Calculations on trigonal Ni9PtCo2 (P-3m1, No. 164) with PBEsol yield a cell volume of 130.4 Å³, a number of atoms in the cell of 12 and a volume per atom of 10.86 Å³.

With r2SCAN, we obtain for cubic Au3Y2La2 (I2_13, No. 199) a cell volume (Z = 4) of 757.4 Å³ and a volume per atom of 27.05 Å³.

With r2SCAN+rVV10, we obtain for triclinic AuAgKBr6 (P1, No. 1) a cell volume of 292.0 Å³ and a number of atoms in the cell of 9.

With HSE06, we obtain for tetragonal CaGeN (P4/nmm, No. 129) a cell volume (6 atoms) of 95.09 Å³.

With HSE06, we obtain for Cu4Cd2HfSnS8 (Amm2) a cell volume (Z = 2) of 687.5 Å³ and a volume per atom of 21.49 Å³.

With PBEsol, we obtain for monoclinic Rh2SiSb (P2_1/m, No. 11) a cell volume (8 atoms) of 128.9 Å³ and a volume per atom of 16.11 Å³.

With r2SCAN, we obtain for tetragonal Cu2La4O (I4/mmm, No. 139) a cell volume (Z = 2) of 357.7 Å³ and a volume per atom of 25.55 Å³.

Calculations on orthorhombic RuZrP2 (Pbcn, No. 60) with r2SCAN+rVV10 yield a cell volume of 255.7 Å³ and a number of formula units Z of 4.

Calculations on rhombohedral Zn3Mg2S2Te3 (R3m, No. 160) with r2SCAN yield a cell volume (hexagonal axes, 30 atoms) of 793.3 Å³ and a volume per atom of 26.44 Å³.

With PET-OMat-S (machine-learned potential), we obtain for rhombohedral AlIn6P5As2 (R3m, No. 160) a cell volume (hexagonal axes) of 1110 Å³ and a number of formula units Z of 3.

With HSE06, we obtain for orthorhombic Sc3SbTe2 (Immm, No. 71) a cell volume of 301.9 Å³ and a number of atoms in the cell of 12.

Calculations on Pt6Ag2B (Fm-3m) with r2SCAN yield a cell volume (36 atoms) of 538.7 Å³.